HfB (space group Cmcm)
functional: r2SCAN
cell volume (Z = 4): 103.3 Å³
volume per atom: 12.91 Å³

Ni<sub>2</sub>ZnZr (space group P4/mmm)
functional: TPSS
cell volume (Z = 1): 55.44 Å³

Bi<sub>2</sub>Ca (space group Cmcm)
functional: SCAN
cell volume (12 atoms): 364.9 Å³

Ca2SiGeO6 (space group Fm-3m)
functional: r2SCAN+D3(BJ)
cell volume: 385.5 Å³
number of atoms in the cell: 40
volume per atom: 9.637 Å³

La<sub>4</sub>O<sub>4</sub>S<sub>3</sub>Te (space group Cm)
functional: PET-MAD-S 1.6 (machine-learned potential)
cell volume: 490.0 Å³
number of atoms in the cell: 24

AgBiBr<sub>6</sub>Cs<sub>2</sub> (space group Fm-3m)
functional: AM05
cell volume: 1446 Å³
number of formula units Z: 4
volume per atom: 36.16 Å³

Ga4TeSe3 (space group P3m1)
functional: PBE+D3(BJ)
cell volume (8 atoms): 206.5 Å³

AgH<sub>3</sub>Li<sub>4</sub> (space group P3m1)
functional: vdW-DF3-opt2
cell volume (Z = 1): 80.72 Å³
volume per atom: 10.09 Å³

CaRuZn (space group Imma)
functional: N12
cell volume: 213.5 Å³
number of atoms in the cell: 12

TiSiO4 (space group P321)
functional: PBE
cell volume: 229.1 Å³
number of formula units Z: 2
volume per atom: 19.09 Å³

PtCo5Al6 (space group Cmmm)
functional: EAM (force field)
cell volume: 317.7 Å³
number of atoms in the cell: 24

FNa<sub>2</sub>S<sub>2</sub>V (space group C2/m)
functional: HSE06
cell volume (12 atoms): 197.8 Å³

AgBaBr<sub>3</sub> (space group Pnma)
functional: HSEsol
cell volume (Z = 4): 601.4 Å³

Ca<sub>2</sub>PtSb (space group P2<sub>1</sub>/m)
functional: r2SCAN+rVV10
cell volume: 207.3 Å³
number of formula units Z: 2

EuGeKS<sub>4</sub> (space group P2<sub>1</sub>)
functional: r2SCAN
cell volume: 370.9 Å³
number of formula units Z: 2
volume per atom: 26.49 Å³

Ni6SnSb (space group P-6m2)
functional: HSE06
cell volume (8 atoms): 99.64 Å³

Al<sub>2</sub>InNSb<sub>2</sub> (space group Imm2)
functional: PBEsol
cell volume (Z = 2): 277.4 Å³
volume per atom: 23.11 Å³

SnPb3Te4 (space group R3m)
functional: PBEsol
cell volume (hexagonal axes, 24 atoms): 788.3 Å³
volume per atom: 32.85 Å³

Fe<sub>8</sub>Mo<sub>2</sub>TiW (space group P3m1)
functional: EAM (force field)
cell volume (Z = 1): 156.9 Å³

Cl<sub>3</sub>CrNa (space group I4/mcm)
functional: r2SCAN+U+rVV10
cell volume (Z = 8): 1069 Å³

AlMgRhTi (space group F-43m)
functional: HSE06
cell volume (Z = 4): 238.4 Å³

Al<sub>12</sub>MnVW<sub>4</sub>Zn<sub>6</sub> (space group Pm)
functional: r2SCAN+rVV10
cell volume (Z = 1): 345.1 Å³

BeTe<sub>2</sub>Zn (space group P-4m2)
functional: r2SCAN+rVV10
cell volume (4 atoms): 101.2 Å³

ordered Cd<sub>0.5</sub>Mg<sub>0.5</sub>Te (space group P3m1)
functional: PBEsol
cell volume (4 atoms): 135.3 Å³

Li<sub>7</sub>Nb (space group Fm-3m)
functional: HISS
cell volume (32 atoms): 626.9 Å³

MgSc2Ni (space group P4/mmm)
functional: MACE-MPA-0 (machine-learned potential)
cell volume: 79.15 Å³
number of atoms in the cell: 4
volume per atom: 19.79 Å³

Ag<sub>3</sub>CsO<sub>2</sub> (space group P-3m1)
functional: PBE
cell volume: 166.3 Å³
number of formula units Z: 1

B<sub>3</sub>Cd<sub>4</sub>O<sub>10</sub>Y (space group Cm)
functional: MS2
cell volume (36 atoms): 426.6 Å³

Ba(OCN)I (space group Pnma)
functional: r2SCAN
cell volume: 477.0 Å³
number of atoms in the cell: 20
volume per atom: 23.85 Å³

Cl<sub>4</sub>Zr (space group P2/c)
functional: LDA
cell volume: 248.0 Å³
number of atoms in the cell: 10

Bi<sub>2</sub>S<sub>3</sub>Sb<sub>2</sub>Se<sub>3</sub> (space group Cm)
functional: PBE+D3(BJ)
cell volume (20 atoms): 516.7 Å³

K4MgCl6 (space group Im-3m)
functional: r2SCAN+rVV10
cell volume (22 atoms): 678.0 Å³